{"formula": "chalcopyrite CdSnAs2", "xc": "r2SCAN+rVV10", "avg. on-site spring constant k of Cd [N/m]": 89, "avg. on-site spring constant k of Sn [N/m]": 163, "avg. on-site spring constant k of As [N/m]": 145}
{"formula": "orthorhombic ReO2Cl3", "sg": "Pnnm", "xc": "r2SCAN+rVV10", "avg. on-site spring constant k of Re [N/m]": 833, "avg. on-site spring constant k of O [N/m]": 345, "avg. on-site spring constant k of Cl [N/m]": 109}